{"formula": "NH4BeF3", "sg": "P21/c", "xc": "r2SCAN+rVV10 and r2SCAN", "strongest infrared line [cm-1]": 3244, "strongest infrared line's intensity [km/mol]": 977, "total infrared intensity [km/mol]": 5281, "highest polar longitudinal frequency [cm-1]": 3519}
{"formula": "UV3O10", "sg": "P-1", "xc": "r2SCAN+U and PBEsol+U", "strongest infrared line [cm-1]": 226, "strongest infrared line's intensity [km/mol]": 3992, "total infrared intensity [km/mol]": 28971, "highest polar longitudinal frequency [cm-1]": 1006}
{"formula": "KCuUSe3", "sg": "Cmcm", "xc": "r2SCAN+rVV10 and HSE06", "strongest infrared line [cm-1]": 147, "strongest infrared line's intensity [km/mol]": 347, "total infrared intensity [km/mol]": 977, "highest polar longitudinal frequency [cm-1]": 224}
{"formula": "MgB2F8", "sg": "C2/m", "xc": "r2SCAN+rVV10 and r2SCAN", "strongest infrared line [cm-1]": 953, "strongest infrared line's intensity [km/mol]": 1323, "total infrared intensity [km/mol]": 4848, "highest polar longitudinal frequency [cm-1]": 1320}
{"formula": "Pb3Mg3(TeO6)(PO4)2", "sg": "P321", "xc": "r²SCAN", "strongest infrared line [cm-1]": 1039, "strongest infrared line's intensity [km/mol]": 2381, "total infrared intensity [km/mol]": 15179, "highest polar longitudinal frequency [cm-1]": 1102}
{"formula": "Y11La5O24", "sg": "P1", "xc": "r²SCAN", "strongest infrared line [cm-1]": 280, "strongest infrared line's intensity [km/mol]": 2985, "total infrared intensity [km/mol]": 34781, "highest polar longitudinal frequency [cm-1]": 595}
{"formula": "Li8Nb2O9", "sg": "P-1", "xc": "r²SCAN", "strongest infrared line [cm-1]": 589, "strongest infrared line's intensity [km/mol]": 892, "total infrared intensity [km/mol]": 16608, "highest polar longitudinal frequency [cm-1]": 830}
{"formula": "zavaritskite (BiOF)", "xc": "r²SCAN", "strongest infrared line [cm-1]": 336, "strongest infrared line's intensity [km/mol]": 809, "total infrared intensity [km/mol]": 1967, "highest polar longitudinal frequency [cm-1]": 585}
{"formula": "ilmenite-type LiAsO3", "sg": "R-3", "xc": "r²SCAN", "strongest infrared line [cm-1]": 376, "strongest infrared line's intensity [km/mol]": 1246, "total infrared intensity [km/mol]": 3208, "highest polar longitudinal frequency [cm-1]": 779}
{"formula": "Rb3Cd2Cl7", "sg": "I4/mmm", "xc": "r2SCAN+rVV10 and r2SCAN", "strongest infrared line [cm-1]": 264, "strongest infrared line's intensity [km/mol]": 482, "total infrared intensity [km/mol]": 1526, "highest polar longitudinal frequency [cm-1]": 291}
{"formula": "BeRb2F4", "sg": "Pnma", "xc": "r²SCAN", "strongest infrared line [cm-1]": 809, "strongest infrared line's intensity [km/mol]": 472, "total infrared intensity [km/mol]": 1790, "highest polar longitudinal frequency [cm-1]": 884}
{"formula": "Na4P2S6", "sg": "C2/m", "xc": "r²SCAN", "strongest infrared line [cm-1]": 571, "strongest infrared line's intensity [km/mol]": 962, "total infrared intensity [km/mol]": 3068, "highest polar longitudinal frequency [cm-1]": 611}
{"formula": "Ta4SrO11", "sg": "P6322", "xc": "r²SCAN", "strongest infrared line [cm-1]": 266, "strongest infrared line's intensity [km/mol]": 4026, "total infrared intensity [km/mol]": 27153, "highest polar longitudinal frequency [cm-1]": 894}
{"formula": "In2SrS4", "sg": "Fddd", "xc": "r2SCAN+rVV10 and r2SCAN", "strongest infrared line [cm-1]": 332, "strongest infrared line's intensity [km/mol]": 251, "total infrared intensity [km/mol]": 2218, "highest polar longitudinal frequency [cm-1]": 364}
{"formula": "monoclinic RuP4", "xc": "r²SCAN", "strongest infrared line [cm-1]": 306, "strongest infrared line's intensity [km/mol]": 354, "total infrared intensity [km/mol]": 1365, "highest polar longitudinal frequency [cm-1]": 516}
{"formula": "Hf3GeO8", "sg": "P-43m", "xc": "r²SCAN", "strongest infrared line [cm-1]": 540, "strongest infrared line's intensity [km/mol]": 4106, "total infrared intensity [km/mol]": 11063, "highest polar longitudinal frequency [cm-1]": 771}
{"formula": "Mg2ScO5B", "sg": "Pbam", "xc": "r²SCAN", "strongest infrared line [cm-1]": 1234, "strongest infrared line's intensity [km/mol]": 1375, "total infrared intensity [km/mol]": 7431, "highest polar longitudinal frequency [cm-1]": 1352}
{"formula": "BiI3", "sg": "P-31m", "xc": "r2SCAN+rVV10 and r2SCAN", "strongest infrared line [cm-1]": 81, "strongest infrared line's intensity [km/mol]": 429, "total infrared intensity [km/mol]": 544, "highest polar longitudinal frequency [cm-1]": 151}
{"formula": "ZrCs2F6", "sg": "P-3m1", "xc": "r²SCAN", "strongest infrared line [cm-1]": 491, "strongest infrared line's intensity [km/mol]": 1169, "total infrared intensity [km/mol]": 2268, "highest polar longitudinal frequency [cm-1]": 567}
{"formula": "V2F7", "sg": "C2/c", "xc": "r2SCAN+U and HSE06", "strongest infrared line [cm-1]": 477, "strongest infrared line's intensity [km/mol]": 1164, "total infrared intensity [km/mol]": 4128, "highest polar longitudinal frequency [cm-1]": 834}
{"formula": "Ca2MgB2O6", "sg": "C2/m", "xc": "r²SCAN", "strongest infrared line [cm-1]": 1314, "strongest infrared line's intensity [km/mol]": 2270, "total infrared intensity [km/mol]": 7863, "highest polar longitudinal frequency [cm-1]": 1440}
{"formula": "YAlO3", "sg": "Imma", "xc": "r²SCAN", "strongest infrared line [cm-1]": 421, "strongest infrared line's intensity [km/mol]": 744, "total infrared intensity [km/mol]": 4337, "highest polar longitudinal frequency [cm-1]": 803}
{"formula": "PtNi3Mg3O8", "sg": "R-3m", "xc": "r2SCAN+U and HSE06", "strongest infrared line [cm-1]": 405, "strongest infrared line's intensity [km/mol]": 3206, "total infrared intensity [km/mol]": 7582, "highest polar longitudinal frequency [cm-1]": 668}
{"formula": "BiBa4AsO", "sg": "I4mm", "xc": "r2SCAN+rVV10 and r2SCAN", "strongest infrared line [cm-1]": 232, "strongest infrared line's intensity [km/mol]": 1319, "total infrared intensity [km/mol]": 3130, "highest polar longitudinal frequency [cm-1]": 297}
{"formula": "V2Zn2BaO8", "sg": "P-3", "xc": "r²SCAN", "strongest infrared line [cm-1]": 766, "strongest infrared line's intensity [km/mol]": 5129, "total infrared intensity [km/mol]": 8774, "highest polar longitudinal frequency [cm-1]": 1053}
{"formula": "scheelite-type MoPbO4", "xc": "r²SCAN", "strongest infrared line [cm-1]": 766, "strongest infrared line's intensity [km/mol]": 3605, "total infrared intensity [km/mol]": 6055, "highest polar longitudinal frequency [cm-1]": 893}
{"formula": "V2SnO6", "sg": "P-31m", "xc": "r2SCAN+U and HSE06", "strongest infrared line [cm-1]": 302, "strongest infrared line's intensity [km/mol]": 1986, "total infrared intensity [km/mol]": 12702, "highest polar longitudinal frequency [cm-1]": 810}
{"formula": "Fe5O8", "sg": "C2/m", "xc": "r2SCAN+U and HSE06", "strongest infrared line [cm-1]": 365, "strongest infrared line's intensity [km/mol]": 2918, "total infrared intensity [km/mol]": 12384, "highest polar longitudinal frequency [cm-1]": 767}
{"formula": "CaYO4B", "sg": "Pnma", "xc": "r²SCAN", "strongest infrared line [cm-1]": 1182, "strongest infrared line's intensity [km/mol]": 1118, "total infrared intensity [km/mol]": 5515, "highest polar longitudinal frequency [cm-1]": 1364}
{"formula": "monoclinic As2Se3", "sg": "P21/c", "xc": "r2SCAN+rVV10 and r2SCAN", "strongest infrared line [cm-1]": 196, "strongest infrared line's intensity [km/mol]": 215, "total infrared intensity [km/mol]": 586, "highest polar longitudinal frequency [cm-1]": 281}
{"formula": "ZnCl2", "sg": "Pna21", "xc": "r2SCAN+rVV10 and r2SCAN", "strongest infrared line [cm-1]": 268, "strongest infrared line's intensity [km/mol]": 92.3, "total infrared intensity [km/mol]": 377, "highest polar longitudinal frequency [cm-1]": 329}
{"formula": "V2BaF12", "sg": "C2", "xc": "r2SCAN+rVV10 and r2SCAN", "strongest infrared line [cm-1]": 654, "strongest infrared line's intensity [km/mol]": 894, "total infrared intensity [km/mol]": 5095, "highest polar longitudinal frequency [cm-1]": 807}